When monoclinic CsCdTiCl₆ (#5) is calculated with r²SCAN+U+rVV10 shifted to the HSE06 gap, the onset of direct absorption at 1 per μm is 2.87 eV, the calculated onset above band gap is 0.01 eV, the onset of direct absorption at 10 per μm is 4.86 eV, the direct absorption at 589 nm is 0.00 per μm and the efficiency of an ideal solar cell 0.5 μm thick by direct absorption is 1.0 %. When NaO3 (Imm2) is calculated with r²SCAN shifted to the HSE06 gap, the onset of direct absorption at 1 per μm is 3.46 eV, the calculated onset above band gap is 0.13 eV, the onset of direct absorption at 10 per μm is 3.46 eV, the direct absorption at 589 nm is 0.00 per μm and the efficiency of an ideal solar cell 0.5 μm thick by direct absorption is 0.7 %. We ran r²SCAN shifted to the HSE06 gap on triclinic NaYP₂S₆ (#2) and found that its onset of direct absorption at 1 per μm is 3.75 eV, its calculated onset above band gap is 0.18 eV, its onset of direct absorption at 10 per μm is 4.19 eV, its direct absorption at 589 nm is 0.00 per μm and its efficiency of an ideal solar cell 0.5 μm thick by direct absorption is 0.5 %. When monoclinic sodium tetratungstate (#12) is calculated with r²SCAN shifted to the HSE06 gap, the onset of direct absorption at 1 per μm is 3.48 eV, the calculated onset above band gap is 0.93 eV, the onset of direct absorption at 10 per μm is 3.54 eV, the direct absorption at 589 nm is 0.00 per μm and the efficiency of an ideal solar cell 0.5 μm thick by direct absorption is 1.0 %.